C14H10In2Cl4O4 [P-1] was studied in vdW-DF3-opt2, where its volume of the conventional unit cell equals 433.4 Å³ and its number of formula units Z equals 1.
LiMnI3 [C2/m] was studied in r²SCAN+U+rVV10, where its volume of the conventional unit cell (Z = 4) equals 711.8 Å³ and its volume per atom equals 35.59 Å³.